First-principles data

r²SCAN+rVV10 with HSE06 band edges gives a missing tantalum atom (VTa) in monoclinic PdS6Ta2 (No. 12) (in the growth that favours it most) a formation energy with Fermi level at valence band top (charge +3) of 3.31 eV, a formation energy with Fermi level at valence band top (charge +2) of 3.30 eV, a formation energy with Fermi level at valence band top (charge +1) of 2.88 eV, a formation energy with Fermi level at valence band top (charge 0) of 3.01 eV, a formation energy with Fermi level at valence band top (charge -1) of 3.15 eV and a formation energy with Fermi level at valence band top (charge -2) of 4.12 eV. r²SCAN with HSE06 band edges gives N on O's site in ScTiSbO6 (P-31c) (in the growth that favours it most) (remark: further charges may be stable) a formation energy with Fermi level at valence band top (charge +2) of 0.14 eV, a formation energy with Fermi level at valence band top (charge +1) of 1.97 eV, a formation energy with Fermi level at valence band top (charge 0) of 3.63 eV and a formation energy with Fermi level at valence band top (charge -1) of 5.89 eV. r²SCAN with HSE06 band edges predicts that strontium replacing gallium (SrGa) in GaN (in the growth that favours it most) (remark: further charges may be stable) has a formation energy with Fermi level at valence band top (charge 0) of 4.50 eV and a formation energy with Fermi level at valence band top (charge -1) of 5.42 eV. r²SCAN with HSE06 band edges predicts that platinum on the tantalum site (PtTa) in orthorhombic Pt3Se8Ta2 (No. 55) (in the growth that favours it most) has a formation energy with Fermi level at valence band top (charge +3) of 2.03 eV, a formation energy with Fermi level at valence band top (charge +2) of 1.62 eV, a formation energy with Fermi level at valence band top (charge +1) of 1.84 eV, a formation energy with Fermi level at valence band top (charge 0) of 2.35 eV, a formation energy with Fermi level at valence band top (charge -1) of 3.21 eV and a formation energy with Fermi level at valence band top (charge -2) of 4.50 eV. r²SCAN with HSE06 band edges gives an interstitial hydrogen atom (H_{i}) in trigonal BiO6SbSn (No. 163) (in the growth that favours it most) a formation energy with Fermi level at valence band top (charge +1) of -1.48 eV and a formation energy with Fermi level at valence band top (charge -1) of 4.55 eV. r²SCAN+rVV10 with HSE06 band edges predicts that magnesium replacing copper (MgCu) in monoclinic Al2Cu2STe3 (No. 5) (in the growth that favours it most) has a formation energy with Fermi level at valence band top (charge +1) of 0.17 eV, a formation energy with Fermi level at valence band top (charge -1) of 3.96 eV and a formation energy with Fermi level at valence band top (charge -2) of 6.57 eV. r²SCAN with HSE06 band edges predicts that an interstitial hydrogen atom (H_{i}) in dolomite-type B2BaO6Ti (in the growth that favours it most) (remark: The perfect crystal gains by a distortion that a defect or a carrier set off in another calculation, so it is probably unstable at 0 K, and these numbers are for the undistorted form) has a formation energy with Fermi level at valence band top (charge +1) of -1.78 eV, a formation energy with Fermi level at valence band top (charge 0) of 1.46 eV and a formation energy with Fermi level at valence band top (charge -1) of 4.92 eV. r²SCAN with HSE06 band edges gives germanium on the copper site (GeCu) in stannite CdCu2GeSe4 (No. 121) (in the growth that favours it most) (remark: further charges may be stable) a formation energy with Fermi level at valence band top (charge +3) of 0.64 eV, a formation energy with Fermi level at valence band top (charge +2) of 0.66 eV, a formation energy with Fermi level at valence band top (charge +1) of 0.87 eV and a formation energy with Fermi level at valence band top (charge 0) of 1.71 eV. r²SCAN with HSE06 band edges gives aluminum replacing scandium (AlSc) in triclinic S3Sc2 (No. 2) (site 2i at 0.33 0.84 0.48, in the growth that favours it most) a formation energy with Fermi level at valence band top (charge +2) of 0.42 eV, a formation energy with Fermi level at valence band top (charge +1) of 0.35 eV and a formation energy with Fermi level at valence band top (charge 0) of 0.36 eV. r²SCAN+rVV10 with HSE06 band edges gives Rb on Na's site in RbNaS (P4/nmm) (in the growth that favours it most) a formation energy with Fermi level at valence band top (charge 0) of 0.84 eV. r²SCAN with HSE06 band edges gives gallium on the magnesium site (GaMg) in tetragonal Ga2GeMgN4 (No. 121) (in the growth that favours it most) a formation energy with Fermi level at valence band top (charge +1) of -1.75 eV and a formation energy with Fermi level at valence band top (charge 0) of 1.64 eV. r²SCAN with HSE06 band edges predicts that lithium replacing mercury (LiHg) in rhombohedral Ga4HgP4Se (No. 160) (in the growth that favours it most) has a formation energy with Fermi level at valence band top (charge 0) of 0.89 eV and a formation energy with Fermi level at valence band top (charge -1) of 0.94 eV. r²SCAN+rVV10 with HSE06 band edges gives an interstitial hydrogen atom (H_{i}) in hexagonal O2Pt (No. 186) (in equilibrium with the phases into which the crystal would decompose) a formation energy with Fermi level at valence band top (charge +1) of -0.50 eV, a formation energy with Fermi level at valence band top (charge 0) of 1.58 eV and a formation energy with Fermi level at valence band top (charge -1) of 4.24 eV. r²SCAN with HSE06 band edges gives Mo on As's site in CsPbAsO4 (P21/m) (in the growth that favours it most) (remark: further charges may be stable) a formation energy with Fermi level at valence band top (charge +1) of -1.85 eV, a formation energy with Fermi level at valence band top (charge 0) of 1.87 eV, a formation energy with Fermi level at valence band top (charge -1) of 5.64 eV and a formation energy with Fermi level at valence band top (charge -2) of 10.04 eV. r²SCAN with HSE06 band edges gives boron replacing carbon (BC) in tetragonal C2Ca (No. 139) (in the growth that favours it most) a formation energy with Fermi level at valence band top (charge +1) of -1.44 eV and a formation energy with Fermi level at valence band top (charge 0) of 1.10 eV. r²SCAN with HSE06 band edges predicts that an interstitial lithium atom (Li_{i}) in monoclinic Bi2O3 (No. 14) (in the growth that favours it most) (remark: further charges may be stable) has a formation energy with Fermi level at valence band top (charge +1) of -1.16 eV. r²SCAN+rVV10 with HSE06 band edges gives an interstitial hydrogen atom (H_{i}) in orthorhombic AuBaLaSe2Te (No. 63) (in the growth that favours it most) a formation energy with Fermi level at valence band top (charge +1) of 0.90 eV and a formation energy with Fermi level at valence band top (charge -1) of 2.64 eV. r²SCAN+rVV10 with HSE06 band edges predicts that nitrogen replacing oxygen (NO) in anti-CdCl2-type Cs2O (in the growth that favours it most) has a formation energy with Fermi level at valence band top (charge +2) of 0.08 eV, a formation energy with Fermi level at valence band top (charge +1) of 1.77 eV, a formation energy with Fermi level at valence band top (charge 0) of 2.57 eV and a formation energy with Fermi level at valence band top (charge -1) of 4.91 eV. r²SCAN with HSE06 band edges predicts that dysprosium replacing scandium (DySc) in cubic O4Sc2Zn (No. 227) (in the growth that favours it most) has a formation energy with Fermi level at valence band top (charge +1) of 0.60 eV and a formation energy with Fermi level at valence band top (charge 0) of 0.85 eV. r²SCAN with HSE06 band edges gives Hf vacancy in alpha-NaFeO2-type SrHfN2 (R-3m) (in the growth that favours it most) (remark: further charges may be stable) a formation energy with Fermi level at valence band top (charge +4) of 4.22 eV, a formation energy with Fermi level at valence band top (charge +2) of 4.94 eV, a formation energy with Fermi level at valence band top (charge -3) of 9.29 eV and a formation energy with Fermi level at valence band top (charge -4) of 10.12 eV. r²SCAN+rVV10 with HSE06 band edges predicts that Li on Cd's site in CdZnSe2 (P3m1) (in the growth that favours it most) has a formation energy with Fermi level at valence band top (charge +1) of 1.11 eV, a formation energy with Fermi level at valence band top (charge 0) of 0.83 eV and a formation energy with Fermi level at valence band top (charge -1) of 0.94 eV. r²SCAN with HSE06 band edges gives scandium replacing zirconium (ScZr) in monoclinic O2Zr (in the growth that favours it most) a formation energy with Fermi level at valence band top (charge +2) of 0.36 eV, a formation energy with Fermi level at valence band top (charge +1) of 1.07 eV, a formation energy with Fermi level at valence band top (charge 0) of 1.80 eV and a formation energy with Fermi level at valence band top (charge -1) of 2.56 eV. r²SCAN with HSE06 band edges predicts that aluminum replacing magnesium (AlMg) in orthorhombic MgO5Te2 (No. 60) (in the growth that favours it most) has a formation energy with Fermi level at valence band top (charge +1) of -0.75 eV and a formation energy with Fermi level at valence band top (charge -1) of 4.41 eV. r²SCAN with HSE06 band edges gives the antimony self-interstitial (Sb_{i}) in monoclinic LaO4Sb (No. 14) (in the growth that favours it most) (remark: further charges may be stable) a formation energy with Fermi level at valence band top (charge +5) of -8.81 eV, a formation energy with Fermi level at valence band top (charge +4) of -6.59 eV, a formation energy with Fermi level at valence band top (charge +3) of -5.23 eV, a formation energy with Fermi level at valence band top (charge +2) of -1.60 eV and a formation energy with Fermi level at valence band top (charge +1) of 2.06 eV.